Computed values

Pd6AuBi [Fm-3m] by r²SCAN -> 11 component of the elastic stiffness tensor in Voigt notation 181 GPa, 12 component of the elastic stiffness tensor in Voigt notation 151 GPa, 44 component of the elastic stiffness tensor in Voigt notation 59.3 GPa
Sn4AsTe2S [P2/m] by r2SCAN+rVV10 -> 46 component of the elastic stiffness tensor in Voigt notation 17.8 GPa
gallium iodate (Ga(IO3)3) [P63] by r²SCAN -> 11 component of the elastic stiffness tensor in Voigt notation 80.1 GPa, 12 component of the elastic stiffness tensor in Voigt notation 23.5 GPa, 13 component of the elastic stiffness tensor in Voigt notation 29.4 GPa, 33 component of the elastic stiffness tensor in Voigt notation 36.2 GPa, 44 component of the elastic stiffness tensor in Voigt notation 23.2 GPa
CuAu-ordered GaInSb2 [P-4m2] by r2SCAN+rVV10 -> 11 component of the elastic stiffness tensor in Voigt notation 90.9 GPa, 12 component of the elastic stiffness tensor in Voigt notation 20.5 GPa, 13 component of the elastic stiffness tensor in Voigt notation 37.8 GPa, 33 component of the elastic stiffness tensor in Voigt notation 76.3 GPa, 44 component of the elastic stiffness tensor in Voigt notation 34.8 GPa, 66 component of the elastic stiffness tensor in Voigt notation 18.6 GPa
vanadium sesquioxide (V2O3) [P1] by r2SCAN+U -> 11 component of the elastic stiffness tensor in Voigt notation 323 GPa, 12 component of the elastic stiffness tensor in Voigt notation 162 GPa, 13 component of the elastic stiffness tensor in Voigt notation 154 GPa, 22 component of the elastic stiffness tensor in Voigt notation 282 GPa, 23 component of the elastic stiffness tensor in Voigt notation 174 GPa, 33 component of the elastic stiffness tensor in Voigt notation 400 GPa
Ga9ZnY2 [P4/mmm] by r²SCAN -> 11 component of the elastic stiffness tensor in Voigt notation 101 GPa, 12 component of the elastic stiffness tensor in Voigt notation 60.7 GPa, 13 component of the elastic stiffness tensor in Voigt notation 51.6 GPa, 33 component of the elastic stiffness tensor in Voigt notation 95.3 GPa, 44 component of the elastic stiffness tensor in Voigt notation 47.1 GPa, 66 component of the elastic stiffness tensor in Voigt notation 33.3 GPa
GeOF2 [Pnna] by r2SCAN+rVV10 -> 11 component of the elastic stiffness tensor in Voigt notation 22.2 GPa, 12 component of the elastic stiffness tensor in Voigt notation -5.4 GPa, 13 component of the elastic stiffness tensor in Voigt notation 6.5 GPa, 22 component of the elastic stiffness tensor in Voigt notation 26.0 GPa, 23 component of the elastic stiffness tensor in Voigt notation 6.7 GPa, 33 component of the elastic stiffness tensor in Voigt notation 20.7 GPa
BaSrGeO4 [P21/m] by r²SCAN -> 46 component of the elastic stiffness tensor in Voigt notation -6.1 GPa
RuCoTe4 [P21/c] by r²SCAN -> 11 component of the elastic stiffness tensor in Voigt notation 191 GPa, 12 component of the elastic stiffness tensor in Voigt notation 27.6 GPa, 13 component of the elastic stiffness tensor in Voigt notation 27.7 GPa, 22 component of the elastic stiffness tensor in Voigt notation 184 GPa, 23 component of the elastic stiffness tensor in Voigt notation 41.4 GPa, 33 component of the elastic stiffness tensor in Voigt notation 181 GPa
Ga3AuPt2Mg3 [P-62m] by r²SCAN -> 11 component of the elastic stiffness tensor in Voigt notation 179 GPa, 12 component of the elastic stiffness tensor in Voigt notation 90.7 GPa, 13 component of the elastic stiffness tensor in Voigt notation 87.5 GPa, 33 component of the elastic stiffness tensor in Voigt notation 84.1 GPa, 44 component of the elastic stiffness tensor in Voigt notation 50.9 GPa
VPt9Zn2 [P4/mmm] by r²SCAN -> 11 component of the elastic stiffness tensor in Voigt notation 342 GPa, 12 component of the elastic stiffness tensor in Voigt notation 194 GPa, 13 component of the elastic stiffness tensor in Voigt notation 197 GPa, 33 component of the elastic stiffness tensor in Voigt notation 330 GPa, 44 component of the elastic stiffness tensor in Voigt notation 114 GPa, 66 component of the elastic stiffness tensor in Voigt notation 115 GPa
Ag5RuY6 [Cmmm] by r²SCAN -> 11 component of the elastic stiffness tensor in Voigt notation 119 GPa, 12 component of the elastic stiffness tensor in Voigt notation 53.0 GPa, 13 component of the elastic stiffness tensor in Voigt notation 58.9 GPa, 22 component of the elastic stiffness tensor in Voigt notation 120 GPa, 23 component of the elastic stiffness tensor in Voigt notation 61.3 GPa, 33 component of the elastic stiffness tensor in Voigt notation 108 GPa
V3SnO8 [Cm] by r2SCAN+U -> 11 component of the elastic stiffness tensor in Voigt notation 278 GPa, 12 component of the elastic stiffness tensor in Voigt notation 102 GPa, 13 component of the elastic stiffness tensor in Voigt notation 100 GPa, 22 component of the elastic stiffness tensor in Voigt notation 302 GPa, 23 component of the elastic stiffness tensor in Voigt notation 97.7 GPa, 33 component of the elastic stiffness tensor in Voigt notation 295 GPa
Zn2Li3SbO6 [C2/m] by r²SCAN -> 11 component of the elastic stiffness tensor in Voigt notation 262 GPa, 12 component of the elastic stiffness tensor in Voigt notation 95.8 GPa, 13 component of the elastic stiffness tensor in Voigt notation 40.9 GPa, 22 component of the elastic stiffness tensor in Voigt notation 274 GPa, 23 component of the elastic stiffness tensor in Voigt notation 36.6 GPa, 33 component of the elastic stiffness tensor in Voigt notation 188 GPa
AlZn3Y2 [Cm] by r²SCAN -> 46 component of the elastic stiffness tensor in Voigt notation 8.4 GPa
Ca2Ga2Si [C2/m] by r²SCAN -> 44 component of the elastic stiffness tensor in Voigt notation 52.0 GPa, 55 component of the elastic stiffness tensor in Voigt notation 49.4 GPa, 66 component of the elastic stiffness tensor in Voigt notation 37.0 GPa, 15 component of the elastic stiffness tensor in Voigt notation -6.9 GPa, 25 component of the elastic stiffness tensor in Voigt notation 0.3 GPa, 35 component of the elastic stiffness tensor in Voigt notation -22.0 GPa
iodine pentoxide (I2O5) [P21/c] by r²SCAN -> 44 component of the elastic stiffness tensor in Voigt notation 16.8 GPa, 55 component of the elastic stiffness tensor in Voigt notation 16.8 GPa, 66 component of the elastic stiffness tensor in Voigt notation 25.6 GPa, 15 component of the elastic stiffness tensor in Voigt notation 1.4 GPa, 25 component of the elastic stiffness tensor in Voigt notation 2.3 GPa, 35 component of the elastic stiffness tensor in Voigt notation -2.5 GPa
Sn2Si2O7 [P-1] by r²SCAN -> 11 component of the elastic stiffness tensor in Voigt notation 224 GPa, 12 component of the elastic stiffness tensor in Voigt notation 49.4 GPa, 13 component of the elastic stiffness tensor in Voigt notation 60.0 GPa, 22 component of the elastic stiffness tensor in Voigt notation 200 GPa, 23 component of the elastic stiffness tensor in Voigt notation 48.1 GPa, 33 component of the elastic stiffness tensor in Voigt notation 189 GPa
C15H16O4S [P-1] by r2SCAN+rVV10 -> 11 component of the elastic stiffness tensor in Voigt notation 21.2 GPa, 12 component of the elastic stiffness tensor in Voigt notation 8.3 GPa, 13 component of the elastic stiffness tensor in Voigt notation 8.6 GPa, 22 component of the elastic stiffness tensor in Voigt notation 21.4 GPa, 23 component of the elastic stiffness tensor in Voigt notation 9.2 GPa, 33 component of the elastic stiffness tensor in Voigt notation 16.7 GPa
Pd4HfScSi2 [Amm2] by r²SCAN -> 44 component of the elastic stiffness tensor in Voigt notation 80.5 GPa, 55 component of the elastic stiffness tensor in Voigt notation 61.9 GPa, 66 component of the elastic stiffness tensor in Voigt notation 92.6 GPa
Ca(VO)2(PO4)2·4H2O [P1] by r2SCAN+U -> 44 component of the elastic stiffness tensor in Voigt notation 22.8 GPa, 55 component of the elastic stiffness tensor in Voigt notation 27.0 GPa, 66 component of the elastic stiffness tensor in Voigt notation 39.1 GPa, 14 component of the elastic stiffness tensor in Voigt notation -0.8 GPa, 15 component of the elastic stiffness tensor in Voigt notation -1.0 GPa, 16 component of the elastic stiffness tensor in Voigt notation -0.6 GPa
MoNb2Ti3B4 [Amm2] by r²SCAN -> 44 component of the elastic stiffness tensor in Voigt notation 181 GPa, 55 component of the elastic stiffness tensor in Voigt notation 172 GPa, 66 component of the elastic stiffness tensor in Voigt notation 194 GPa
InZnAu2 [P21/m] by r²SCAN -> 46 component of the elastic stiffness tensor in Voigt notation 9.1 GPa
GdBO3 [C2/c] by r²SCAN -> 44 component of the elastic stiffness tensor in Voigt notation 112 GPa, 55 component of the elastic stiffness tensor in Voigt notation 115 GPa, 66 component of the elastic stiffness tensor in Voigt notation 90.2 GPa, 15 component of the elastic stiffness tensor in Voigt notation 2.0 GPa, 25 component of the elastic stiffness tensor in Voigt notation -3.6 GPa, 35 component of the elastic stiffness tensor in Voigt notation 7.4 GPa